Calculated properties

When a Ge_P center in rhombohedral Ag2Cd3P10 in R3m (crystallographic site 3a located at 0, 0, 0.53) is calculated with r2SCAN with HSE06 band edges, the (0/−) acceptor level above the valence band is 0.56 eV and the (0/−) acceptor level below the conduction band is 0.97 eV.
When a Gd_Sr center in apatite-type Sr5V3O12F (Wyck. 6h, x/a = 0.01, y/b = 0.25, z/c = 0.25) is calculated with HSE06 (remark: 4f levels left out), the (+/0) donor level above the valence band is 4.60 eV and the (+/0) donor level below the conduction band is 1.06 eV.
We ran HSE06 on a Ti_i center in α-TiNI (remark: further charges may be stable) and found that its (4+/3+) transition level above the valence band is 0.46 eV, its (4+/3+) transition level below the conduction band is 0.08 eV, its (3+/2+) triple donor level above the valence band is 0.50 eV, its (3+/2+) triple donor level below the conduction band is 0.05 eV, its (2+/+) double donor level above the valence band is 0.52 eV and its (2+/+) double donor level below the conduction band is 0.02 eV.
When a Mg_i center in α-MgAgSb is calculated with HSE06 (remark: further charges may be stable), the (2+/+) double donor level above the valence band is 0.28 eV, the (2+/+) double donor level below the conduction band is 0.01 eV, the (+/0) donor level above the valence band is 0.30 eV and the (+/0) donor level below the conduction band is 0.00 eV.
We ran HSE06 on holes trapped by the film itself in amorphous aluminum-magnesium-oxygen (28.6 at.% Al, 14.3 at.% Mg and 57.1 at.% O) (averaged over sites) (remark: this method failed its lab check; a learned potential made the glass) and found that its (2+/+) double donor level above the valence band is 0.80 eV, its (2+/+) double donor level below the conduction band is 4.38 eV, its (+/0) donor level above the valence band is 0.69 eV, its (+/0) donor level below the conduction band is 4.48 eV, its (2+/0) transition level above the valence band is 0.75 eV and its (2+/0) transition level below the conduction band is 4.43 eV.
When N on O's site next to Zn on Ga's site in InGaZnO4 in P2/m (an ordered alloy) is calculated with PBE0 (remark: the host may rearrange around N_O–Zn_Ga(+2)), the (2+/−) transition level above the valence band is 1.93 eV.
When O on N's site next to interstitial N in wurtzite AlN in P63mc is calculated with r2SCAN (remark: O_N–N_i(+2) is lower with its parts further apart; the host may rearrange around O_N–N_i(+2); the host may rearrange around O_N–N_i(+1)), the (2+/+) double donor level above the valence band is 0.19 eV.
We ran r2SCAN+rVV10 with HSE06 band edges on a F_Se center in orthorhombic In4Se3 in Pnnm (Wyckoff position 4g (0.34, 0.42, 0)) and found that its (+/0) donor level above the valence band is 0.59 eV and its (+/0) donor level below the conduction band is 0.00 eV.
When V on Hf's site in amorphous HfO2 (mean over sites) is calculated with r2SCAN (remark: the same calculation in HSE06 failed its lab check; a learned potential made the glass), the (+/0) donor level above the valence band is 1.53 eV, the (0/−) acceptor level above the valence band is 2.29 eV and the (−/2−) double acceptor level above the valence band is 3.62 eV.
We ran r2SCAN with HSE06 band edges on an In_Ge center in triclinic Ge7Si25 in P1 (crystallographic site 1a located at 1.0, 0.99, 0.25) and found that its (0/−) acceptor level above the valence band is 0.03 eV and its (0/−) acceptor level below the conduction band is 1.03 eV.
We ran r2SCAN with HSE06 band edges on Ga vacancy in CdGa4As4S in R3m (site 3a at 0 0 0.6) (remark: further charges may be stable) and found that its (2−/3−) triple acceptor level above the valence band is 0.97 eV and its (2−/3−) triple acceptor level below the conduction band is 0.27 eV.
When N vacancy in La3BO3N2 in Pnma (site 4c at 0.24 0.25 0.3) is calculated with DD-RSH-CAM (remark: further charges may be stable), the (3+/2+) triple donor level above the valence band is 1.78 eV, the (3+/2+) triple donor level below the conduction band is 0.91 eV, the (2+/+) double donor level above the valence band is 1.87 eV and the (2+/+) double donor level below the conduction band is 0.82 eV.
When a Ti_i center in B-Ta2O5 in C2/c is calculated with r2SCAN with HSE06 band edges, the (+/0) donor level above the valence band is 4.19 eV and the (+/0) donor level below the conduction band is 0.50 eV.
When an O_i center in orthorhombic MgSn2O3 in Pnma is calculated with r2SCAN with HSE06 band edges (remark: further charges may be stable), the (0/2−) transition level above the valence band is 1.21 eV and the (0/2−) transition level below the conduction band is 0.42 eV.
We ran HSE06 on a F_Se center in gamma-InSe (crystallographic site 3a located at 0, 0, 0.28) and found that its (+/0) donor level above the valence band is 0.92 eV, its (+/0) donor level below the conduction band is 0.23 eV, its (0/−) acceptor level above the valence band is 0.93 eV and its (0/−) acceptor level below the conduction band is 0.22 eV.
We ran HSE06 on Se on Br's site in Li2MgBr4 in Cmmm (site 4j at 0 0.26 0.5) and found that its (3+/+) transition level above the valence band is 0.81 eV, its (3+/+) transition level below the conduction band is 4.99 eV, its (+/0) donor level above the valence band is 1.56 eV, its (+/0) donor level below the conduction band is 4.24 eV, its (0/−) acceptor level above the valence band is 1.92 eV and its (0/−) acceptor level below the conduction band is 3.89 eV.